First-principles data

We ran r²SCAN on Mn₃Fe₃Si₂ (R3m) and found that its Bader volume averaged over Mn sites is 10.9 Å³, its Bader volume averaged over Fe sites is 11.3 Å³ and its Bader volume averaged over Si sites is 14.4 Å³. When LiAg₃Cl₆ (Cmmm) is calculated with r²SCAN, the Bader volume averaged over Li sites is 4.9 Å³, the Bader volume averaged over Ag sites is 19.1 Å³ and the Bader volume averaged over Cl sites is 29.6 Å³. We ran r2SCAN+rVV10 on Tl4O3 (P21/m) and found that its Bader volume averaged over Tl sites is 24.0 Å³ and its Bader volume averaged over O sites is 12.9 Å³. When Y₄PdS₃ (Cmmm) is calculated with r²SCAN, the Bader volume averaged over Y sites is 15.4 Å³, the Bader volume averaged over Pd sites is 31.6 Å³ and the Bader volume averaged over S sites is 27.5 Å³. We ran r2SCAN+rVV10 on NbTeSe (R3m) and found that its Bader volume averaged over Nb sites is 15.0 Å³, its Bader volume averaged over Te sites is 31.9 Å³ and its Bader volume averaged over Se sites is 27.6 Å³. When Bi₆HfO₈(PO₄)₂ (C2) is calculated with r²SCAN, the Bader volume averaged over Bi sites is 18.9 Å³, the Bader volume averaged over Hf sites is 9.9 Å³, the Bader volume averaged over P sites is 2.9 Å³ and the Bader volume averaged over O sites is 14.2 Å³. When Sc5Ir6In (Immm) is calculated with r²SCAN, the Bader volume averaged over Sc sites is 9.3 Å³, the Bader volume averaged over Ir sites is 22.9 Å³ and the Bader volume averaged over In sites is 14.6 Å³. When Ca₃Ag₂In₄ (C2/m) is calculated with r²SCAN, the Bader volume averaged over Ca sites is 15.2 Å³, the Bader volume averaged over Ag sites is 29.5 Å³ and the Bader volume averaged over In sites is 31.3 Å³.